Calculated properties

Formula; Theory; Result
ScTe(10-11)/Mo2N(101) interface; r2SCAN+rVV10; "minimum atom–atom distance between film and substrate 2.73 Å; work function difference (ScTe minus Mo2N) 0.0206 eV"
hexagonal Co(10-11)/KNbO3(010) interface; r2SCAN+rVV10; "minimum atom–atom distance between film and substrate 1.99 Å; interfacial dipole energy 0.591 eV"